Simulation summary

r²SCAN+rVV10 gives NaInBr2 (space group P4/mmm, tetragonal) a volume of the unit cell (4 atoms) of 126.0 Å³.

r²SCAN+U gives Li3Cr2O5 (space group P1) a volume of the unit cell of 169.2 Å³ and a number of atoms in the cell of 20.

MS-PBEl predicts that inverse perovskite Sr3SnO has a volume of the unit cell of 140.7 Å³, a number of atoms in the cell of 5 and a volume per atom of 28.15 Å³.

DFT (PBEsol) predicts that Nb2W4Mo3 (space group P-3m1) has a volume of the unit cell (9 atoms) of 143.3 Å³ and a volume per atom of 15.93 Å³.

HSE06 hybrid DFT predicts that Sc2O3 (scandium(III) oxide) (space group R-3c, rhombohedral) has a volume of the unit cell (hexagonal axes) of 348.9 Å³, a number of formula units Z of 6 and a volume per atom of 11.63 Å³.

r2SCAN meta-GGA predicts that SC16 gallium(III) arsenide has a volume of the unit cell of 337.3 Å³ and a number of atoms in the cell of 16.

r2SCAN meta-GGA predicts that CuGaSeS (space group I212121) has a volume of the unit cell (16 atoms) of 322.2 Å³.

MACE-MPA-0 (machine-learned potential) gives ZrGeO4 (space group Cmmm) a volume of the unit cell (Z = 2) of 138.4 Å³.

r2SCAN meta-GGA gives Ti2CN (space group Fd-3m, cubic) a volume of the unit cell of 626.6 Å³, a number of atoms in the cell of 64 and a volume per atom of 9.790 Å³.

r2SCAN meta-GGA gives YCoGa (space group P-62m, hexagonal) a volume of the unit cell (9 atoms) of 160.3 Å³.

DFT (PBEsol) gives CoCu3Al6 (space group P3m1, trigonal) a volume of the unit cell of 141.3 Å³ and a number of formula units Z of 1.

DFT-LDA predicts that cubic titanium trialuminide has a volume of the unit cell (4 atoms) of 59.90 Å³.

DFT-LDA predicts that Pb3HgSe4 (space group R3m, rhombohedral) has a volume of the unit cell (hexagonal axes, Z = 3) of 801.5 Å³.

SevenNet-l3i5+D3(BJ) (machine-learned potential) gives HfSeHI (space group Cm, monoclinic) a volume of the unit cell (Z = 2) of 156.1 Å³.

HISS+SOC gives MoB4 (molybdenum tetraboride) (space group P6_3/mmc, hexagonal) a volume of the unit cell of 80.30 Å³, a number of formula units Z of 2 and a volume per atom of 8.030 Å³.

MS-PBEl gives HfTiPd2Cu2Al2 (space group P-4m2, tetragonal) a volume of the unit cell of 119.0 Å³ and a number of formula units Z of 1.